CaLa3Au4 in I4/mmm was studied in r²SCAN, where its elastic stiffness C11 equals 90.8 GPa, its elastic stiffness C12 equals 58.4 GPa, its elastic stiffness C13 equals 53.6 GPa, its elastic stiffness C33 equals 97.6 GPa, its elastic stiffness C44 equals 13.4 GPa and its elastic stiffness C66 equals 22.2 GPa.
Within r²SCAN, SrLaAl in P63/mmc is found to have a calculated Eg of 0.00 eV.